First-principles data

Ti3Ir2CoInGaAl (Pm); r2SCAN meta-GGA; magnetic moment per formula unit: 0.35 μB
MoF3 (Pm-3m); WC (remark: other calculations of this phase find no net moment); total spin moment per formula unit: 2.99 μB
NaPr2MnTi2O9 (P1); r²SCAN+U (remark: 4f moments left out); magnetic moment: 0.00 μB per formula unit
Heusler FeCo2Ge (Fm-3m); GGA-PBEsol; net moment per formula unit: 5.53 μB
AgCoCl3 (R-3c); r2SCAN meta-GGA; total magnetic moment: 0.00 μB per formula unit
Tl3MnBr5 (C2/c); r²SCAN+U+rVV10; magnetic moment: 0.00 μB/formula unit
Ir2NbVO8 (Pmmm); BLYP (remark: another spin order may be lower); net moment per formula unit: 0.69 μB
Fe3Ir3Ga2 (R-3m); r2SCAN meta-GGA (remark: the magnetic order is undecided); magnetic moment: 9.62 μB per formula unit